Computed values

crystal, symmetry, case, functional, remark, result
AcCuTeO6, "P312, no. 149", "(11-20) surface plane, 5.2 Å thick film", HSE, -, calculated VBM–CBM gap 2.55 eV
Y2(CN2)3, "R-3c, no. 167", -, r²SCAN, -, splitting of the top two valence bands 0.00 eV
Hf2TiN2, R-3m, -, r2SCAN+SOC, "doubtful: the average over energy may be far from the value at the Fermi level itself, and can even change the other way", electronic DOS in a window of about ±0.2 eV centered on the Fermi energy 0.389 states/eV per atom
Cs6MgBr8, Fm-3m, -, r2SCAN+rVV10, -, principal EFG component V_zz at the Cs site 7.70 ×10²¹ V/m²; asymmetry parameter η of the Cs EFG tensor 0.62; magnitude of C_Q(Cs) 0.639 MHz; maximum cesium nuclear quadrupole resonance (NQR) frequency 0.131 MHz; principal EFG component V_zz at the Mg site 0.00 ×10²¹ V/m²
YAg2Al3, "P6/mmm, no. 191", -, r²SCAN, -, mean imaginary part of the interband dielectric function from 800 to 2500 nm 23
"In–Ga–Zn–O glass (14.3 at.% In, 14.3 at.% Ga, 14.3 at.% Zn and 57.1 at.% O)", -, O-site C, HSE, this method missed its lab check; a learned potential made the glass; only 2 of 6 sites gave a value, spread (1σ) across sites of the vertical defect level above E_v for charge -1 to -2 0.24 eV
KCrF3, "P4/mmm, no. 123", -, r2SCAN+U, -, principal EFG component V_zz at the K site 1.32 ×10²¹ V/m²; asymmetry parameter η of the K EFG tensor 0.00; magnitude of C_Q(K) 1.92 MHz; maximum potassium nuclear quadrupole resonance (NQR) frequency 0.962 MHz; principal EFG component V_zz at the Cr site -9.44 ×10²¹ V/m²; asymmetry parameter η of the Cr EFG tensor 0.00
BiSbAs, "C2/m, no. 12", -, r2SCAN+rVV10, -, principal EFG component V_zz at the Bi site -27.9 ×10²¹ V/m²; asymmetry parameter η of the Bi EFG tensor 0.45; magnitude of C_Q(Bi) 285 MHz; maximum bismuth nuclear quadrupole resonance (NQR) frequency 46.6 MHz; principal EFG component V_zz at the Sb site 6.58 ×10²¹ V/m²; asymmetry parameter η of the Sb EFG tensor 0.97
CaY2O2, I4/mmm, (103) surface, GGA-PBEsol, -, surface energy σ 0.67 J m⁻²
ordered GeTe0.5S0.5, "P21/m, no. 11", "(001) surface plane, Te-terminated, with Ge beneath, from the bulk band edges", HSE, -, surface electron affinity 3.94 eV
Hf5N2, C2/c, interstitial He, r²SCAN, -, binding energy for single-He insertion -2.81 eV; relaxation volume of one He interstitial 4.7 Å³; change in total magnetization of the cell upon insertion of one He atom 0.00 μB
ordered AlGe0.75Si0.25Se, "P3m1, no. 156", -, HSE, -, calculated VBM–CBM gap 0.68 eV
PdGa (111) grown on CaZn2P2 (0001), -, -, r2SCAN+rVV10, -, shortest nearest-neighbour distance across the interface 2.44 angstrom; interfacial dipole energy 0.31 eV
Y4AuC2Bi, P-6m2, -, r²SCAN, -, magnetic moment at the Au site 0.05 μB
TlMg4Mn6O15, "R32, no. 155", -, r2SCAN+U shifted to the HSE06 gap, -, calculated absorption onset energy minus bandgap 0.01 eV; lowest photon energy with direct absorption coefficient α_dir ≥ 10 μm⁻¹ 2.35 eV; direct-transition absorption coefficient α(589 nm) 0.00 per μm; limiting efficiency of a 0.5-micrometre-thick solar cell based on the direct absorption spectrum 16.7 %
La2CuAs3O, Pnma, -, r²SCAN, -, n(As 4s) per atom summed over filled states 1.6; DOS-weighted average of E − E_F over occupied As 4s states -10.83 eV; n(As 4p) per atom summed over filled states 3.5; DOS-weighted average of E − E_F over occupied As 4p states -2.96 eV; n(O 2p) per atom summed over filled states 4.7; DOS-weighted average of E − E_F over occupied O 2p states -4.41 eV
K6ZnO4, P63mc, -, r²SCAN, -, mean Bader charge on potassium atoms 0.78 e; mean Bader charge on zinc atoms 1.12 e; mean Bader charge on oxygen atoms -1.45 e
ordered BaLaIn0.5Ga1.5Al2, "I4mm, no. 107", -, HSE, -, calculated VBM–CBM gap 0.00 eV
Ti6Ni5Pd, "C2/m, no. 12", -, r²SCAN, -, heat of formation -0.38 eV/atom
ZnSe (100)/SrO (100) junction, -, -, r2SCAN+rVV10 with HSE06 band edges, -, valence-band edge of ZnSe above that of SrO 1.53 eV; conduction-band edge of ZnSe above that of SrO -0.906 eV
MnCoB, "Fmmm, no. 69", -, r²SCAN, -, mean Bader charge on manganese atoms 0.55 e; mean Bader charge on cobalt atoms 0.08 e; mean Bader charge on boron atoms -0.63 e
BaNdFe2O5, "Pmma, no. 51", -, r2SCAN+U, -, avg. Bader vol. (Ba) 22.4 Å³; avg. Bader vol. (Nd) 15.6 Å³; avg. Bader vol. (Fe) 9.5 Å³; avg. Bader vol. (O) 13.0 Å³
Ru2Hf2C3, "C2/m, no. 12", -, PET-OMat-S (machine-learned potential), -, average volume per atom 12.6 A^3/atom
Ca2Cu3AuGa4, "P-4m2, no. 115", -, r²SCAN, -, L* value 89; a* coordinate in CIELAB color space -1; color parameter b* 5; C*_ab 5
BiInS2, C2/m, -, HSE06+SOC, -, intrinsic Seebeck coefficient along the least conductive principal axis at 300 K -9 μV/K; intrinsic Seebeck coefficient along the least conductive principal axis at 600 K -33 μV/K; intrinsic Seebeck coefficient along the least conductive principal axis at 900 K -83 μV/K
C18H15Cl6NO5, P1, -, r2SCAN+rVV10, -, conduction-band density-of-states effective mass 6.9 m_e; effective density of states at the conduction band edge at 300 K 4.5e+20 per cm³; gap to the next-higher conduction band 0.14 eV; effective mass (holes) 27 m_e; valence band DOS mass 16 m_e; effective density of states at the valence band edge at 300 K 1.6e+21 per cm³
Si0.6B0.32Zr0.08O1.84 glass, -, -, r2SCAN+rVV10, a learned potential made the glass, mass per unit volume 2.320 g cm⁻³; Young's modulus (Y) 44.420 GPa; mean coordination of the cations 3.763; mean nearest-neighbour bond distance 1.594 angstrom; formation energy relative to the pure elements -2.880 eV/atom
Sc4AgAu2Zn, "R-3m, no. 166", -, r²SCAN, -, K_0 102 GPa
Tl2TeBr6, "P4/mnc, no. 128", mobile electrons, r2SCAN+SOC, -, (S²σ/τ)_max at T = 300 K 7.7 ×10¹⁰ W/(m K² s); (S²σ/τ)_max at T = 600 K 18 ×10¹⁰ W/(m K² s); (S²σ/τ)_max at T = 900 K 23 ×10¹⁰ W/(m K² s)
HfO2, "Pca21, no. 29", defect pair of Hf-site Ta and Hf-site Y, HSE, some electrons of Ta_Hf–Y_Hf(-3) may be the host's own, E_b for Ta_{Hf}′′ + Y_{Hf}′ → (Ta_{Hf}–Y_{Hf})′′′ (isolated defects minus complex) -0.02 eV
Na4CdU3N8, "R-3m, no. 166", "N vacancy, 18h position, fractional coordinates 0.15, 0.85, 0.1", r2SCAN with HSE06 band edges, -, "ZPL energy for electron capture by the +2 charge state 1.25 eV; E_rel (e⁻ capture at q = +2) 0.43 eV; ⟨ħω⟩ (e⁻ capture, initial q = +2) 38 meV; classical activation energy for non-radiative electron capture by a centre of charge +2 0.39 eV; PL peak position for radiative electron capture by the +2 charge state 0.82 eV; emission bandwidth at 300 K for electron capture by a center of charge +2 0.38 eV"
SrGa4O7 (110)/RbSmS2 (0001) junction, -, -, r2SCAN+rVV10 with HSE06 band edges, 4f levels left out, valence-band edge of SrGa4O7 above that of RbSmS2 -3.72 eV; conduction-band edge of SrGa4O7 above that of RbSmS2 -2.44 eV